First-principles data

r2SCAN meta-GGA run on CrRuAl3 [I4mm] finished: calculated electronic band gap = 0.00 eV
SevenNet-0 (machine-learned potential) run on PbMoF6 [R-3] finished: minimum optical phonon frequency ω_min at the Γ point (imaginary modes negative) = 73.03 cm^-1
r2SCAN+rVV10 run on CsAuS [Cmcm] finished: stiffness matrix element C11 = 48.7 GPa, stiffness matrix element C12 = 1.9 GPa, stiffness matrix element C13 = 1.7 GPa, stiffness matrix element C22 = 42.3 GPa, stiffness matrix element C23 = 23.5 GPa, stiffness matrix element C33 = 31.9 GPa
GGA-PBEsol run on cubic Laves phase NbCo2 finished: formation enthalpy = -0.20 eV atom⁻¹; vs lab value: formation enthalpy = -13.7 kcal/mol (298 K)
r2SCAN+U run on Sr2Mn2SnO8 [C2/m], T = 600 K finished: lattice thermal conductivity κL of an individual 100 nm crystallite along the a axis = 3.2 W m-1 K-1, grain-interior phonon thermal conductivity parallel to b at 100 nm grain size = 3.9 W m-1 K-1, lattice thermal conductivity κL of an individual 100 nm crystallite along the c axis = 4.7 W m-1 K-1
r2SCAN+rVV10 run on BaMoO4(001) deposited on NaCl(100) finished: work of separation (WoS) = 0.592 J/m^2, d_min (film–substrate) = 2.30 Å, interfacial dipole shift = 0.267 eV
r2SCAN meta-GGA run on La2Rh5P2 [P4/mmm] finished: DOS at the Fermi level = 0.26 per eV per atom
r2SCAN+rVV10 run on Cu2AuGaTe4 (001) [I-42m], a half layer of Cu termination above 2 Te finished: E_vac − EF = 5.29 eV
r2SCAN meta-GGA run on CaCu2ZnAl [Imm2] finished: n(Cu 3d) per atom summed over filled states = 9.8, normalized first moment of the occupied Cu 3d projected density of states about EF = -3.21 eV, n(Zn 3d) per atom summed over filled states = 10, normalized first moment of the occupied Zn 3d projected density of states about EF = -7.55 eV, n(Al 3p) per atom summed over filled states = 3.0, normalized first moment of the occupied Al 3p projected density of states about EF = -2.84 eV
r2SCAN meta-GGA run on Ca2Pt4Sn3Bi [P-4m2] finished: Ca 3d partial density of states at the Fermi level per eV per Ca atom = 0.32, Pt 5d partial density of states at the Fermi level per eV per Pt atom = 0.29, Sn 5s partial density of states at the Fermi level per eV per Sn atom = 0.074, Sn 5p partial density of states at the Fermi level per eV per Sn atom = 0.50, Bi 6s partial density of states at the Fermi level per eV per Bi atom = 0.079, Bi 6p partial density of states at the Fermi level per eV per Bi atom = 0.28
GGA-PBEsol run on Cs2Li4Br5Cl [I-42m], under 0.5 GPa pressure finished: minimum optical phonon frequency ω_min at the Γ point (imaginary modes negative) = 49.60 cm^-1
r2SCAN meta-GGA run on ZnZr8N4 [I4/m] finished: relative spread of the superconducting gap over the Fermi surface (r2SCAN, with any SOC correction) = 36 %, intrinsic London penetration depth from r²SCAN, with any correction for spin-orbit coupling = 101 nm, ξ_clean (r²SCAN, incl. spin-orbit coupling correction, if any) = 91 nm, electron–phonon coupling constant times mean square phonon energy (r2SCAN, including any spin–orbit correction) = 546 meV², logarithmic average phonon frequency ω_log = 23.1 meV